According to HSE06 with spin–orbit coupling, tetragonal Ba₂TiSe₂S₂ in I4/mmm, No. 139 has an undoped conductivity σ along lattice vector a divided by scattering time τ at room temperature of 0.0028 ×10¹⁸ per Ω m s, an undoped conductivity σ along lattice vector a divided by scattering time τ at 600 K of 0.24 ×10¹⁸ per Ω m s, an undoped conductivity σ along lattice vector a divided by scattering time τ at 900 K of 1.4 ×10¹⁸ per Ω m s, an undoped conductivity σ along lattice vector c divided by scattering time τ at room temperature of 0.0018 ×10¹⁸ per Ω m s, an undoped conductivity σ along lattice vector c divided by scattering time τ at 600 K of 0.12 ×10¹⁸ per Ω m s and an undoped conductivity σ along lattice vector c divided by scattering time τ at 900 K of 0.50 ×10¹⁸ per Ω m s.

According to r2SCAN with spin–orbit coupling, triclinic SrSi₇P₁₀ in P1, No. 1 (remark: The undoped crystal's own electrons and holes change the coefficient by 10 μV/K or more up to 10¹⁹ per cm³ at 900 K, and the second set's often at heavier doping and lower temperature too. Those values hang on the gap, and on giving electrons and holes the same relaxation time. r2SCAN usually makes a gap too narrow. HSE06 gives these bands a gap of 1.36 eV) has a σ/τ at zero doping and T = 600 K of 0.00055 ×10¹⁸ per Ω m s and a σ/τ at zero doping and T = 900 K of 0.025 ×10¹⁸ per Ω m s.

At the r2SCAN with spin–orbit coupling level, orthorhombic Cs₂Te₅ in Cmcm, No. 63 (remark: The undoped crystal's own electrons and holes change the coefficient by 10 μV/K or more up to 10¹⁸ per cm³ at 600 K and up to 10¹⁹ at 900 K, and the second set's often at heavier doping and lower temperature too. Those values, of which some even have their sign reversed, hang on the gap, and on giving electrons and holes the same relaxation time. r2SCAN usually makes a gap too narrow. HSE06 gives these bands a gap of 0.83 eV) shows an undoped conductivity σ along lattice vector c divided by scattering time τ at room temperature of 7.8e-05 ×10¹⁸ per Ω m s, an undoped conductivity σ along lattice vector c divided by scattering time τ at 600 K of 0.023 ×10¹⁸ per Ω m s and an undoped conductivity σ along lattice vector c divided by scattering time τ at 900 K of 0.19 ×10¹⁸ per Ω m s.

At the r2SCAN with spin–orbit coupling level, Cu2HgSiTeS3 in Cm (remark: The undoped crystal's own electrons and holes change the coefficient by 10 μV/K or more up to 10¹⁸ per cm³ at 600 K and up to 10¹⁹ at 900 K, and the second set's often at heavier doping and lower temperature too. Those values, of which some even have their sign reversed, hang on the gap, and on giving electrons and holes the same relaxation time. r2SCAN usually makes a gap too narrow. HSE06 gives these bands a gap of 1.21 eV) shows a σ/τ at zero doping and T = 300 K of 0.00011 ×10¹⁸ per Ω m s, a σ/τ at zero doping and T = 600 K of 0.052 ×10¹⁸ per Ω m s and a σ/τ at zero doping and T = 900 K of 0.53 ×10¹⁸ per Ω m s.

At the r2SCAN with spin–orbit coupling level, mohite (dicopper tin trisulfide) (remark: The undoped crystal's own electrons and holes change the coefficient by 10 μV/K or more up to 10¹⁹ per cm³ at 300 K, up to 10²⁰ at 600 K and up to 10²⁰ at 900 K, and the second set's often at heavier doping and lower temperature too. Those values, of which some even have their sign reversed, hang on the gap, and on giving electrons and holes the same relaxation time. r2SCAN usually makes a gap too narrow. HSE06 gives these bands a gap of 0.57 eV) shows a σ/τ at zero doping and T = 300 K of 0.88 ×10¹⁸ per Ω m s, a σ/τ at zero doping and T = 600 K of 2.3 ×10¹⁸ per Ω m s and a σ/τ at zero doping and T = 900 K of 4.5 ×10¹⁸ per Ω m s.

At the r2SCAN with spin–orbit coupling level, tetragonal ErBi₂O₄Br in P4/mmm, No. 123 shows an undoped conductivity σ along lattice vector a divided by scattering time τ at 900 K of 0.00029 ×10¹⁸ per Ω m s and an undoped conductivity σ along lattice vector c divided by scattering time τ at 900 K of 0.00018 ×10¹⁸ per Ω m s.